r2SCAN predicts that monoclinic Sr₂Zr₃O₈ in C2/m, monoclinic has an electron polaron coupling constant α of 3.55, an electron polaron binding energy of 260 meV, an electron polaron effective mass of 3.2 m_e, a hole Fröhlich coupling constant of 4.87 and a polaron binding energy Ep (holes) of 366 meV. r2SCAN+rVV10 and r2SCAN predicts that trigonal Ca₃TeS₂ in P3̄m1, trigonal has an electron polaron coupling constant α of 1.31, an electron polaron binding energy of 50 meV, an electron polaron effective mass of 0.53 m_e, a hole Fröhlich coupling constant of 1.67, a polaron binding energy Ep (holes) of 64 meV and a hole polaron effective mass of 1.0 m_e. r2SCAN predicts that SnNb2O6 in C2/c has an electron polaron coupling constant α of 3.26, an electron polaron binding energy of 221 meV, a hole Fröhlich coupling constant of 2.59, a polaron binding energy Ep (holes) of 178 meV and a hole polaron effective mass of 2.4 m_e. r2SCAN predicts that monoclinic lanthanum zirconium oxide in C2/m, monoclinic has an electron polaron coupling constant α of 2.08, an electron polaron binding energy of 146 meV, an electron polaron effective mass of 0.82 m_e, a hole Fröhlich coupling constant of 4.02 and a polaron binding energy Ep (holes) of 292 meV. r2SCAN gives Nd2O2Se in P-3m1 an electron polaron coupling constant α of 1.59, an electron polaron binding energy of 80 meV, an electron polaron effective mass of 0.83 m_e, a hole Fröhlich coupling constant of 2.01, a polaron binding energy Ep (holes) of 102 meV and a hole polaron effective mass of 1.4 m_e. r2SCAN predicts that monoclinic Sr₂Zn(BO₃)₂ in C2/m, monoclinic has an electron polaron coupling constant α of 2.58, an electron polaron binding energy of 150 meV, an electron polaron effective mass of 0.82 m_e, a hole Fröhlich coupling constant of 5.52 and a mean energy of the longitudinal polar phonons of 56 meV. r2SCAN predicts that monoclinic cesium fluorosulfonate in P2₁/c, monoclinic has an electron polaron coupling constant α of 4.95, an electron polaron binding energy of 128 meV, an electron polaron effective mass of 2.0 m_e and a mean energy of the longitudinal polar phonons of 24 meV. r2SCAN predicts that monoclinic La₂YRhO₆ in P2₁/c, monoclinic has an electron polaron coupling constant α of 2.47, an electron polaron binding energy of 141 meV and a mean energy of the longitudinal polar phonons of 55 meV. r2SCAN gives monoclinic SrNiN₃ in C2/m, monoclinic an electron polaron coupling constant α of 2.41, an electron polaron binding energy of 91 meV, an electron polaron effective mass of 5.4 m_e and a mean energy of the longitudinal polar phonons of 37 meV. r2SCAN gives monoclinic Bi₂TiO₅ in C2/c, monoclinic an electron polaron coupling constant α of 3.09, an electron polaron binding energy of 154 meV, an electron polaron effective mass of 1.9 m_e, a hole Fröhlich coupling constant of 7.17 and a mean energy of the longitudinal polar phonons of 48 meV. r2SCAN+rVV10 and r2SCAN predicts that trigonal BaMg₂Sb₂ in P3̄m1, trigonal has an electron polaron coupling constant α of 0.775, an electron polaron binding energy of 17 meV, an electron polaron effective mass of 0.41 m_e, a hole Fröhlich coupling constant of 0.718, a polaron binding energy Ep (holes) of 16 meV and a hole polaron effective mass of 0.48 m_e. r2SCAN+rVV10 and r2SCAN predicts that monoclinic KAsSe₂ in Cc, monoclinic has an electron polaron coupling constant α of 1.63, an electron polaron binding energy of 31 meV, an electron polaron effective mass of 0.96 m_e, a hole Fröhlich coupling constant of 2.84 and a polaron binding energy Ep (holes) of 54 meV. r2SCAN predicts that orthorhombic Rb(HF)(H₂PO₄) in Pna2₁, orthorhombic has an electron polaron coupling constant α of 4.16, an electron polaron binding energy of 232 meV, an electron polaron effective mass of 1.4 m_e, a hole Fröhlich coupling constant of 25.4 and a mean energy of the longitudinal polar phonons of 53 meV. r2SCAN+rVV10 and r2SCAN gives rhombohedral BiAsSe₃ in R3m, rhombohedral an electron polaron coupling constant α of 0.596, an electron polaron binding energy of 11 meV, an electron polaron effective mass of 0.23 m_e and a mean energy of the longitudinal polar phonons of 18 meV. r2SCAN predicts that monoclinic ordered CuGaSe₀.₅S₁.₅ in C2, monoclinic has an electron polaron coupling constant α of 0.220, an electron polaron binding energy of 8.5 meV, an electron polaron effective mass of 0.16 m_e, a hole Fröhlich coupling constant of 0.437, a polaron binding energy Ep (holes) of 17 meV and a mean energy of the longitudinal polar phonons of 38 meV. r2SCAN predicts that monoclinic lithium triniobate in Cm, monoclinic has an electron polaron coupling constant α of 6.05 and a mean energy of the longitudinal polar phonons of 83 meV. r2SCAN predicts that tetragonal TmBi₂O₄Cl in P4/mmm, tetragonal has an electron polaron coupling constant α of 1.44, an electron polaron binding energy of 70 meV, an electron polaron effective mass of 0.37 m_e, a hole Fröhlich coupling constant of 2.82, a polaron binding energy Ep (holes) of 141 meV and a hole polaron effective mass of 1.9 m_e. r2SCAN gives tetragonal SiS2 in I-42d an electron polaron coupling constant α of 0.754, an electron polaron binding energy of 42 meV, an electron polaron effective mass of 0.59 m_e, a hole Fröhlich coupling constant of 1.16, a polaron binding energy Ep (holes) of 64 meV and a hole polaron effective mass of 1.5 m_e. r2SCAN predicts that triclinic ordered Hf₀.₂₅Ti₀.₇₅O₂ in P1̄, triclinic has an electron polaron coupling constant α of 5.48 and a mean energy of the longitudinal polar phonons of 84 meV. r2SCAN+rVV10 and r2SCAN gives orthorhombic Cd₂ZnSe₂S in Cmc2₁, orthorhombic an electron polaron coupling constant α of 0.450, an electron polaron binding energy of 13 meV, an electron polaron effective mass of 0.14 m_e, a hole Fröhlich coupling constant of 1.03, a polaron binding energy Ep (holes) of 31 meV and a mean energy of the longitudinal polar phonons of 30 meV. r2SCAN gives La2HfSe5 in Pnma an electron polaron coupling constant α of 1.33, an electron polaron binding energy of 30 meV, an electron polaron effective mass of 0.93 m_e, a hole Fröhlich coupling constant of 1.06, a polaron binding energy Ep (holes) of 24 meV and a hole polaron effective mass of 0.52 m_e. r2SCAN gives monoclinic GaV₃O₉ in C2/c, monoclinic an electron polaron coupling constant α of 4.63, an electron polaron binding energy of 357 meV, an electron polaron effective mass of 13 m_e and a mean energy of the longitudinal polar phonons of 72 meV. r2SCAN+rVV10 and r2SCAN predicts that PdGeSeS2 in C2/m has an electron polaron coupling constant α of 0.201, an electron polaron binding energy of 7.6 meV, an electron polaron effective mass of 0.43 m_e, a hole Fröhlich coupling constant of 0.333, a polaron binding energy Ep (holes) of 13 meV and a hole polaron effective mass of 1.2 m_e. r2SCAN gives tetragonal Zn₂GeSe₄ in I4̄, tetragonal an electron polaron coupling constant α of 0.381, an electron polaron binding energy of 10 meV, an electron polaron effective mass of 0.18 m_e, a hole Fröhlich coupling constant of 0.727, a polaron binding energy Ep (holes) of 20 meV and a hole polaron effective mass of 0.61 m_e.